M'-type LuTaO₄, interstitial H (Hᵢ); DD-RSH-CAM; E(−/+) - E_VBM 5.01 eV; E_CBM - E(−/+) 1.94 eV
tetragonal ScHf₂Ga₂ (P4/mbm); r2SCAN meta-GGA; Fermi-level DOS including spin-orbit effects 0.70 per eV per atom